Simulation summary

According to DFT-HSE06, magnesium indium telluride (space group I-42m) has a calculated least direct gap of 1.53 eV, a density of 5.05 g/cm³ and an energy above competing phases of -17 meV/atom. In the lab, it shows a density of 5.39 g/cm³ (β-Cu2HgI4 type).

At the HSE06+D3 level, Cs2S (space group P-3m1) shows a net magnetic moment of 0.00 μB per atom.